First-principles data

Q: What does DFT (r2SCAN) give for Ga2HfO5 (space group P2/m)?
A: The total spin moment is 0.00 μB per formula unit.

Q: What does DFT (r2SCAN) give for monoclinic Fe5Al (space group C2/m)?
A: The total spin moment is 12.57 μB per formula unit.

Q: What does DFT (r2SCAN) give for tetragonal Mg4Ag3Tl (space group P4/mmm)?
A: The total spin moment is 0.00 μB per formula unit.

Task: estimate the DFT-PBE result for monoclinic YNi2Sn2 (space group P21/m).
Answer: total spin moment 0.00 μB per formula unit

Q: What does hybrid DFT (HSE06) give for orthorhombic YInN2 (space group Pna21)?
A: The total spin moment is 0.00 μB per formula unit.

Q: What does r²SCAN+D4 give for hexagonal LuCl2 (space group P63/mmc)?
A: The total spin moment is 0.00 μB per formula unit.

Task: estimate the DFT (r2SCAN) result for trigonal Ni2GaGe2 (space group P-3m1).
Answer: total spin moment 0.00 μB per formula unit

Q: What does r²SCAN+U give for RbCr(SO4)2 (space group P-3)?
A: The total spin moment is 3.0 μB per formula unit.

Task: estimate the DFT (r2SCAN) result for triclinic SrTiSi2O7·3H2O (space group P1).
Answer: total spin moment 0.00 μB per formula unit

Q: What does DFT (r2SCAN) give for anti-K2NiF4-type Ca4P2O?
A: The total spin moment is 0.00 μB per formula unit.

Q: What does r²SCAN+rVV10 give for trigonal Pt2B (space group P-3m1)?
A: The total spin moment is 0.00 μB per formula unit.

Q: What does WC give for CrRh4NiGa2 (space group P4/mmm)?
A: The total spin moment is 3.40 μB per formula unit.

Task: estimate the PBE+U result for monoclinic Cs3LaV2O8 (space group P21/m).
Answer: total spin moment 0.00 μB per formula unit

Q: What does DFT (r2SCAN) give for tetragonal NaNiCuP2 (space group I-4m2)?
A: The total spin moment is 0.00 μB per formula unit.

Task: estimate the HSE12s result for tetragonal MnSn4Te5 (space group I4) (remark: not the ground state).
Answer: total spin moment 5.0 μB per formula unit

Task: estimate the r²SCAN+U result for monoclinic RbCa2CeCl8 (space group P2/m).
Answer: total spin moment 1.00 μB per formula unit

Q: What does SOGGA give for Co2PtNi (space group Amm2) (remark: another spin order may be lower)?
A: The total spin moment is 4.66 μB per formula unit.

Task: estimate the r²SCAN+rVV10 result for monoclinic Li2MgB4C4 (space group C2/c).
Answer: total spin moment 0.00 μB per formula unit

Q: What does r²SCAN+rVV10 give for Cu2MgGeSe4 (space group I-42m)?
A: The total spin moment is 0.00 μB per formula unit.

Task: estimate the DFT (r2SCAN) result for columbite cobalt niobate.
Answer: total spin moment 3.00 μB per formula unit

Task: estimate the DFT (r2SCAN) result for tetragonal Ti5Be4Zn (space group P4/mmm).
Answer: total spin moment 0.00 μB per formula unit

Q: What does DFT (r2SCAN) give for MgV4S8 (space group R-3m)?
A: The total spin moment is 0.00 μB per formula unit.

Task: estimate the DFT (r2SCAN) result for MnI2 (space group P-3m1) (remark: in its own antiferromagnetic order).
Answer: total spin moment 0.00 μB per formula unit

Task: estimate the PBE+U result for tetragonal NaMn4F13 (space group I-4) (remark: another spin order may be lower).
Answer: total spin moment 16.00 μB per formula unit

Q: What does hybrid DFT (HSE06) give for Np2NSb (space group R-3m) (remark: another spin order may be lower)?
A: The total spin moment is 8.51 μB per formula unit.

Q: What does r²SCAN+rVV10 give for orthorhombic ThGeTe (space group Pnma)?
A: The total spin moment is 0.00 μB per formula unit.

Q: What does r²SCAN+rVV10 give for tetragonal CeEuTe4 (space group P4mm)?
A: The total spin moment is 7.58 μB per formula unit.

Q: What does r²SCAN+rVV10 give for KNa(BH4)2 (space group R-3m)?
A: The total spin moment is 0.00 μB per formula unit.

Task: estimate the r²SCAN+rVV10 result for orthorhombic In(OH)F2 (space group Pnma).
Answer: total spin moment 0.00 μB per formula unit

Q: What does r²SCAN+rVV10 give for tetragonal Nb2Bi2O (space group I4/mmm)?
A: The total spin moment is 0.00 μB per formula unit.

Q: What does DFT-PBE give for hexagonal CaRu6B4 (space group P-6m2)?
A: The total spin moment is 0.00 μB per formula unit.

Task: estimate the DFT (r2SCAN) result for orthorhombic samarium barium copper oxide (space group Pmmm) (remark: another spin order may be lower).
Answer: total spin moment 4.26 μB per formula unit